{"formula": "InOF (indium oxide fluoride)", "sg": "Fddd, No. 70", "xc": "r2SCAN with spin–orbit coupling", "valence spin splitting [meV]": 0.00, "valence spin splitting coefficient α [eV Å]": 0.00, "conduction spin splitting [meV]": 0.00, "conduction spin splitting coefficient α [eV Å]": 0.00}
{"formula": "Cu2InAlSe2S2", "sg": "P1", "xc": "r2SCAN with spin–orbit coupling", "valence spin splitting [meV]": 6, "valence spin splitting coefficient α [eV Å]": 0.14, "conduction spin splitting [meV]": 0.00, "conduction spin splitting coefficient α [eV Å]": 0.18}
{"formula": "YScAsTe(11-20) surface", "sg": "R3m, No. 160", "case": "10.0 Å film", "xc": "HSEsol", "density of states within about 0.2 eV of the Fermi level [states/eV per atom]": 0.192}
{"formula": "Ag2MnSb2S6", "sg": "C2/m, No. 12", "xc": "r2SCAN meta-GGA", "remark": "without LO-TO splitting", "highest zone-center phonon [cm-1]": 267}
{"formula": "C14H10N4O6Zn", "sg": "P-1", "xc": "r2SCAN+rVV10", "elastic constant (C45) [GPa]": -2.4, "elastic constant (C46) [GPa]": -2.6, "elastic constant (C56) [GPa]": 4.0}
{"formula": "BaSr3Ti4O12", "sg": "I4mm", "case": "holes", "xc": "r2SCAN with spin–orbit coupling", "Seebeck coefficient at 900 K (doping 1e+18 per cm³) [μV/K]": 815, "Seebeck coefficient at 900 K (doping 1e+19 per cm³) [μV/K]": 617, "Seebeck coefficient at 900 K (doping 1e+20 per cm³) [μV/K]": 420, "Seebeck coefficient at 900 K (doping 1e+21 per cm³) [μV/K]": 230}
{"formula": "Yb2Co12P7", "sg": "P-6, No. 174", "xc": "r2SCAN meta-GGA", "plasma frequency [eV]": 1.34, "rms Fermi velocity [×10⁵ m/s]": 1.39, "resistivity times mean free path [×10⁻¹⁶ Ω m²]": 44.2, "lowest plasma frequency [eV]": 0.99, "highest plasma frequency [eV]": 1.85, "resistivity times mean free path along best axis [×10⁻¹⁶ Ω m²]": 24.7}
{"formula": "Cs2PdSeS", "sg": "Imm2, No. 44", "xc": "r2SCAN+rVV10", "energy above hull [meV/atom]": 5, "cohesive energy [eV/atom]": 3.44, "density [g/cm³]": 5.33}
{"formula": "K2LiAlP2", "sg": "Ibam, No. 72", "case": "vacant Li site", "xc": "r2SCAN with HSE06 band edges", "remark": "further charges may be stable", "transition level above valence band (0/-1) [eV]": 0.32, "transition level below conduction band (0/-1) [eV]": 2.32}
{"formula": "Mg2CrWO6", "sg": "P2_1/c, No. 14", "xc": "r2SCAN+U", "site moments (Cr) [μB]": 2.48, "site moments (W) [μB]": 0.46}
{"formula": "BaAu2SnSe4", "sg": "I222", "xc": "r2SCAN and r2SCAN+rVV10", "highest polar longitudinal frequency [cm-1]": 241}
{"formula": "Sr2B2O5 (distrontium diborate)", "sg": "Immm, No. 71", "xc": "r2SCAN meta-GGA", "nearest neighbours (B–O) [Å]": 1.37, "nearest neighbours (Sr–O) [Å]": 2.50}